compound	symmetry	theory	result
tetragonal RaB2C2	I4/mcm	r2SCAN	avg. Bader vol. (Ra) 27.8 Å3; avg. Bader vol. (B) 3.7 Å3; avg. Bader vol. (C) 17.4 Å3
triclinic LiEuP3O9	P-1	r2SCAN	avg. Bader vol. (Li) 3.4 Å3; avg. Bader vol. (Eu) 18.0 Å3; avg. Bader vol. (P) 2.9 Å3; avg. Bader vol. (O) 16.1 Å3
Th7Co3	P63mc	r2SCAN	avg. Bader vol. (Th) 27.5 Å3; avg. Bader vol. (Co) 20.1 Å3
trigonal Ba3CaP2N6	P-3m1	r2SCAN	avg. Bader vol. (Ba) 26.4 Å3; avg. Bader vol. (Ca) 11.9 Å3; avg. Bader vol. (P) 7.1 Å3; avg. Bader vol. (N) 19.5 Å3